Computed values

Er1 Ga1 Pd1 (space group Pnma) by r²SCAN -> electric field gradient Vzz at Pd 11.4 ×10²¹ V/m², EFG asymmetry parameter η at the Pd site 0.29, Pd quadrupolar coupling magnitude 182 MHz, highest-frequency Pd NQR line 53.8 MHz, electric field gradient Vzz at Ga 7.66 ×10²¹ V/m², EFG asymmetry parameter η at the Ga site 0.14
Au5Zn2 (space group C2/c), (001) surface, 3.7 Å film by HSE12 -> mean density of states in a window of roughly ±0.2 eV centred on EF 0.203 states/eV per atom
B2 Rh5 Sc3 (space group P4/mbm) by r²SCAN -> small-sphere absorption in water over the 400–700 nm range 15 μm²/μm³, small-sphere absorption in water over the 700–1350 nm range 4.9 μm²/μm³
Bi1 Ge1 Te3 (space group R-3) by r²SCAN+rVV10 -> mass density 6.48 g/cm³, cohesive energy 2.99 eV/atom